We ran PET-OMAD-S (machine-learned potential) on ZrGe₂ in #70 and found that its cell volume is 423.5 Å³, its number of formula units Z is 8 and its volume per atom is 17.65 Å³. We ran DFT-r2SCAN on La5Ag4 in C2/m and found that its volume of the unit cell is 541.2 Å³ and its number of formula units Z is 2. We ran DFT-HSE06 on Hf2ZrNi4Ge2Si2 in Imm2 and found that its unit cell volume is 315.1 Å³, its number of formula units Z is 2 and its volume per atom is 14.32 Å³. We ran DFT (LDA) on InAlS3 in P63/mmc and found that its cell volume (10 atoms) is 199.8 Å³. We ran DFT-r2SCAN on Ge₅Si₁₁ in #1 and found that its unit cell volume is 668.5 Å³ and its number of formula units Z is 2. We ran DFT-PBEsol on RhMg₂ in #139 and found that its cell volume (6 atoms) is 100.7 Å³ and its volume per atom is 16.79 Å³. We ran DFT-PBEsol on ordered Ba₀.₅Ca₀.₅CuAg in #164 and found that its unit cell volume is 138.0 Å³ and its number of atoms in the cell is 6. When Cu7AgCd4 in Amm2 is calculated with DFT-PBE, the cell volume V (Z = 2) is 373.9 Å³. We ran DFT-r2SCAN on GaV₄GeC₂ in #187 and found that its cell volume (Z = 1) is 94.03 Å³. We ran DFT-r2SCAN on SnInCo in #62 and found that its volume of the unit cell (12 atoms) is 232.3 Å³. When ordered InAs₀.₄Sb₀.₆ in #166 is calculated with PET-OMAD-S (machine-learned potential), the unit-cell volume (hexagonal axes, 30 atoms) is 763.4 Å³ and the volume per atom is 25.45 Å³. We ran DFT-r2SCAN on Ba2LaAl2NbO9 in P-3m1 and found that its conventional cell volume (15 atoms) is 181.8 Å³. We ran DFT-r2SCAN on Rb₂Si₃B₂O₁₀ in #43 and found that its unit cell volume is 1771 Å³, its number of formula units Z is 8 and its volume per atom is 13.02 Å³. We ran DFT-HSE06 on Cu4PdO5 in C2/c and found that its volume of the conventional unit cell (Z = 4) is 446.0 Å³. We ran r2SCAN+rVV10 on Mo₅Nb₂ in #12 and found that its cell volume (14 atoms) is 225.8 Å³. When Al₂LuLaO₆ in #121 is calculated with DFT-PBEsol, the unit cell volume is 206.7 Å³, the number of formula units Z is 2 and the volume per atom is 10.33 Å³. We ran DFT-PBE on SnTiCo₂O₆ in #146 and found that its cell volume V (hexagonal axes) is 331.6 Å³ and its number of formula units Z is 3. We ran DFT-r2SCAN on Sn₃PtBa₂ in #25 and found that its cell volume V is 199.0 Å³ and its number of atoms in the cell is 6. When Sc₂Mn₂S₅ in #12 is calculated with r2SCAN+rVV10, the volume of the conventional unit cell is 373.9 Å³, the number of atoms in the cell is 18 and the volume per atom is 20.77 Å³. We ran DFT-r2SCAN on ScSrSi₄ in #119 and found that its conventional cell volume (12 atoms) is 241.7 Å³ and its volume per atom is 20.14 Å³. When ZnS in #194 is calculated with SevenNet-l3i5 (machine-learned potential), the cell volume is 67.19 Å³ and the number of formula units Z is 2. When Mn₃W₃B₄ in #38 is calculated with DFT-r2SCAN, the cell volume is 205.2 Å³, the number of atoms in the cell is 20 and the volume per atom is 10.26 Å³. We ran vdW-DF3-opt1 on HfZrSe2Te2 in P-3m1 and found that its conventional cell volume (6 atoms) is 161.5 Å³. We ran r2SCAN+rVV10 on ZrS₃ in #11 and found that its cell volume is 167.4 Å³, its number of formula units Z is 2 and its volume per atom is 20.92 Å³. We ran HSEsol on NaCl-type RaO and found that its unit cell volume is 180.7 Å³ and its number of formula units Z is 4. We ran DFT-r2SCAN on RhScB in #10 and found that its unit cell volume (Z = 12) is 464.0 Å³. When Ga3PAs2 in Imm2 is calculated with DFT (LDA), the cell volume V (12 atoms) is 256.0 Å³. When W₄SrO₁₂ in #229 is calculated with r2SCAN+U, the unit-cell volume is 454.9 Å³ and the number of atoms in the cell is 34. We ran DFT-PBEsol on AgCNSe in Pnnm and found that its unit cell volume is 348.8 Å³ and its number of atoms in the cell is 16. When Al₄NiGd₂Si₂ in #139 is calculated with DFT-PBEsol, the cell volume V (Z = 2) is 320.5 Å³. We ran DFT-r2SCAN on NiHfP in #194 and found that its unit cell volume (12 atoms) is 172.1 Å³. When L21 GaNbNi₂ is calculated with DFT-r2SCAN, the volume of the unit cell is 209.0 Å³, the number of atoms in the cell is 16 and the volume per atom is 13.06 Å³.